First-principles data

With r2SCAN, we obtain for monoclinic KSbB2O6 (Cc, monoclinic) a maximum effective transverse piezoelectric stress constant of a clamped thin film of 0.39 C/m2 and an energy harvesting figure of merit in the optimum orientation of 2.4 GPa.